Simulation summary

crystal; space group; theory; result
K2CuAsCl6; C2; r2SCAN+rVV10; "density of states effective mass for electrons 0.59 m0; conduction band effective density of states N_c at room temperature 1.1e+19 cm^-3; ΔE to next CB 1.44 eV; effective hole mass 1.3 m0; m_dh* 1.3 m0; 300 K effective density of valence-band states N_V 3.5e+19 cm^-3"
K2PbHgI4; #12; r2SCAN+rVV10; "density of states effective mass for electrons 1.8 m0; conduction band effective density of states N_c at room temperature 5.9e+19 cm^-3; ΔE to next CB 0.60 eV; effective hole mass 2.6 m0; m_dh* 5.4 m0; 300 K effective density of valence-band states N_V 3.1e+20 cm^-3"
AgTaWO6; #146; r²SCAN; "density of states effective mass for electrons 3.9 m0; conduction band effective density of states N_c at room temperature 1.9e+20 cm^-3; ΔE to next CB 0.00 eV; effective hole mass 2.5 m0; m_dh* 9.7 m0; 300 K effective density of valence-band states N_V 7.6e+20 cm^-3"
LiNb3Cl8; Cmce; r²SCAN; "density of states effective mass for electrons 21 m0; conduction band effective density of states N_c at room temperature 2.5e+21 cm^-3; ΔE to next CB 0.00 eV; effective hole mass 1.7 m0; m_dh* 1.5 m0; 300 K effective density of valence-band states N_V 4.7e+19 cm^-3"
RbCaGaF6; #74; r²SCAN; "density of states effective mass for electrons 0.57 m0; conduction band effective density of states N_c at room temperature 1.1e+19 cm^-3; ΔE to next CB 2.47 eV; effective hole mass 3.5 m0; m_dh* 8.9 m0; 300 K effective density of valence-band states N_V 6.7e+20 cm^-3"
Be2Sn2AsP3; C2; r²SCAN; "density of states effective mass for electrons 0.76 m0; conduction band effective density of states N_c at room temperature 1.7e+19 cm^-3; ΔE to next CB 0.05 eV; effective hole mass 0.34 m0; m_dh* 0.43 m0; 300 K effective density of valence-band states N_V 7.2e+18 cm^-3"
Ca2SiTe4; Pnma; r2SCAN+rVV10; "density of states effective mass for electrons 1.5 m0; conduction band effective density of states N_c at room temperature 4.4e+19 cm^-3; ΔE to next CB 0.07 eV; effective hole mass 1.1 m0; m_dh* 1.7 m0; 300 K effective density of valence-band states N_V 5.6e+19 cm^-3"
GdNiO2; #12; r2SCAN+U; "density of states effective mass for electrons 7.4 m0; conduction band effective density of states N_c at room temperature 5e+20 cm^-3; ΔE to next CB (same spin) 0.00 eV; effective hole mass 3.5 m0; m_dh* 7.5 m0; 300 K effective density of valence-band states N_V 5.2e+20 cm^-3"
ZnAl2S4; #6; r²SCAN; "density of states effective mass for electrons 0.30 m0; conduction band effective density of states N_c at room temperature 4.2e+18 cm^-3; ΔE to next CB 0.35 eV; effective hole mass 1.3 m0; m_dh* 3.1 m0; 300 K effective density of valence-band states N_V 1.4e+20 cm^-3"
RbNaHfS3; #15; r2SCAN+rVV10; "density of states effective mass for electrons 2.3 m0; conduction band effective density of states N_c at room temperature 8.6e+19 cm^-3; ΔE to next CB 0.74 eV; effective hole mass 1.1 m0; m_dh* 1.1 m0; 300 K effective density of valence-band states N_V 3e+19 cm^-3"
PbHfGeO5; #15; r²SCAN; "density of states effective mass for electrons 3.5 m0; conduction band effective density of states N_c at room temperature 1.7e+20 cm^-3; ΔE to next CB 0.59 eV; effective hole mass 1.1 m0; m_dh* 1.2 m0; 300 K effective density of valence-band states N_V 3.4e+19 cm^-3"
Mn2O(BO3); #14; r2SCAN+U; "density of states effective mass for electrons 13 m0; conduction band effective density of states N_c at room temperature 1.1e+21 cm^-3; ΔE to next CB (same spin) 0.00 eV; effective hole mass 7.5 m0; m_dh* 10 m0; 300 K effective density of valence-band states N_V 7.9e+20 cm^-3"
α-LiAlH4; -; r²SCAN; "density of states effective mass for electrons 1.2 m0; conduction band effective density of states N_c at room temperature 3.3e+19 cm^-3; ΔE to next CB 0.00 eV; effective hole mass 1.1 m0; m_dh* 1.9 m0; 300 K effective density of valence-band states N_V 6.4e+19 cm^-3"
Rb2VF4; I4/mmm; r2SCAN+U; "density of states effective mass for electrons 0.52 m0; conduction band effective density of states N_c at room temperature 9.4e+18 cm^-3; ΔE to next CB (same spin) 1.22 eV; m_dh* 47 m0; 300 K effective density of valence-band states N_V 8.1e+21 cm^-3; splitting between the top valence band and the next same-spin band 0.00 eV"
IrCuCdH6; #5; r²SCAN; "density of states effective mass for electrons 1.3 m0; conduction band effective density of states N_c at room temperature 3.5e+19 cm^-3; ΔE to next CB 0.90 eV; effective hole mass 0.57 m0; m_dh* 1.7 m0; 300 K effective density of valence-band states N_V 5.7e+19 cm^-3"
Rb2Zn(SeO4)2·6H2O; #14; r²SCAN; "density of states effective mass for electrons 0.58 m0; conduction band effective density of states N_c at room temperature 1.1e+19 cm^-3; ΔE to next CB 0.60 eV; effective hole mass 7.5 m0; m_dh* 6.3 m0; 300 K effective density of valence-band states N_V 3.9e+20 cm^-3"
Cs2RbSrBr5; #71; r2SCAN+rVV10; "density of states effective mass for electrons 0.43 m0; conduction band effective density of states N_c at room temperature 7.1e+18 cm^-3; ΔE to next CB 1.12 eV; effective hole mass 1.9 m0; m_dh* 7.0 m0; 300 K effective density of valence-band states N_V 4.6e+20 cm^-3"
LiN3·H2O; #193; r²SCAN; "density of states effective mass for electrons 1.5 m0; conduction band effective density of states N_c at room temperature 4.4e+19 cm^-3; ΔE to next CB 0.00 eV; effective hole mass 2.2 m0; m_dh* 2.4 m0; 300 K effective density of valence-band states N_V 9.6e+19 cm^-3"
CaIn2Te4; Cccm; r2SCAN+rVV10; "density of states effective mass for electrons 0.40 m0; conduction band effective density of states N_c at room temperature 6.4e+18 cm^-3; ΔE to next CB 0.62 eV; effective hole mass 0.55 m0; m_dh* 0.89 m0; 300 K effective density of valence-band states N_V 2.1e+19 cm^-3"
Cs2BeCrS4; Fddd; r2SCAN+rVV10; "density of states effective mass for electrons 14 m0; conduction band effective density of states N_c at room temperature 1.3e+21 cm^-3; ΔE to next CB (same spin) 0.00 eV; effective hole mass 7.5 m0; m_dh* 7.5 m0; 300 K effective density of valence-band states N_V 5.1e+20 cm^-3"
Na2Al2As3; #14; r²SCAN; "density of states effective mass for electrons 0.90 m0; conduction band effective density of states N_c at room temperature 2.1e+19 cm^-3; ΔE to next CB 0.00 eV; effective hole mass 1.9 m0; m_dh* 2.9 m0; 300 K effective density of valence-band states N_V 1.2e+20 cm^-3"
monoclinic KCrF3; -; r2SCAN+U; "density of states effective mass for electrons 7.8 m0; conduction band effective density of states N_c at room temperature 5.5e+20 cm^-3; ΔE to next CB (same spin) 0.02 eV; effective hole mass 6.9 m0; m_dh* 13 m0; 300 K effective density of valence-band states N_V 1.1e+21 cm^-3"
Ag6Au2Se3S; #5; r²SCAN; "density of states effective mass for electrons 0.20 m0; conduction band effective density of states N_c at room temperature 2.2e+18 cm^-3; ΔE to next CB 0.47 eV; effective hole mass 0.94 m0; m_dh* 1.5 m0; 300 K effective density of valence-band states N_V 4.6e+19 cm^-3"
LiCr2SbO6; #146; r2SCAN+U; "density of states effective mass for electrons 2.8 m0; conduction band effective density of states N_c at room temperature 1.2e+20 cm^-3; ΔE to next CB (same spin) 0.41 eV; spin splitting between the conduction band edges 0.40 eV; effective hole mass 7.4 m0; m_dh* 13 m0"
MgGa2H2F6; #164; r2SCAN+rVV10; "density of states effective mass for electrons 0.71 m0; conduction band effective density of states N_c at room temperature 1.5e+19 cm^-3; ΔE to next CB 1.77 eV; effective hole mass 9.7 m0; m_dh* 17 m0; 300 K effective density of valence-band states N_V 1.8e+21 cm^-3"
CaGa2Te4; #97; r2SCAN+rVV10; "density of states effective mass for electrons 0.20 m0; conduction band effective density of states N_c at room temperature 2.3e+18 cm^-3; ΔE to next CB 2.30 eV; effective hole mass 0.38 m0; m_dh* 0.73 m0; 300 K effective density of valence-band states N_V 1.5e+19 cm^-3"
Li2PbNpSe4; P2/m; r²SCAN; "density of states effective mass for electrons 16 m0; conduction band effective density of states N_c at room temperature 1.6e+21 cm^-3; ΔE to next CB (same spin) 0.00 eV; effective hole mass 0.77 m0; m_dh* 1.7 m0; 300 K effective density of valence-band states N_V 5.8e+19 cm^-3"
K2VW3O12; #12; r2SCAN+U; "density of states effective mass for electrons 1.7 m0; conduction band effective density of states N_c at room temperature 5.7e+19 cm^-3; ΔE to next CB (same spin) 0.00 eV; effective hole mass 22 m0; m_dh* 13 m0; 300 K effective density of valence-band states N_V 1.2e+21 cm^-3"
PbUO4; #57; r²SCAN; "density of states effective mass for electrons 26 m0; conduction band effective density of states N_c at room temperature 3.3e+21 cm^-3; ΔE to next CB 0.00 eV; effective hole mass 0.97 m0; m_dh* 0.97 m0; 300 K effective density of valence-band states N_V 2.4e+19 cm^-3"
NaO3; #44; r²SCAN; "density of states effective mass for electrons 9.9 m0; conduction band effective density of states N_c at room temperature 7.8e+20 cm^-3; ΔE to next CB (same spin) 3.93 eV; effective hole mass 21 m0; m_dh* 25 m0; 300 K effective density of valence-band states N_V 3.2e+21 cm^-3"
AgSnO(PO4); #15; r²SCAN; "density of states effective mass for electrons 0.40 m0; conduction band effective density of states N_c at room temperature 6.4e+18 cm^-3; ΔE to next CB 3.04 eV; effective hole mass 4.9 m0; m_dh* 4.7 m0; 300 K effective density of valence-band states N_V 2.6e+20 cm^-3"
Sr2Al2SiO7; #4; r²SCAN; "density of states effective mass for electrons 0.44 m0; conduction band effective density of states N_c at room temperature 7.4e+18 cm^-3; ΔE to next CB 1.89 eV; effective hole mass 6.6 m0; m_dh* 8.0 m0; 300 K effective density of valence-band states N_V 5.7e+20 cm^-3"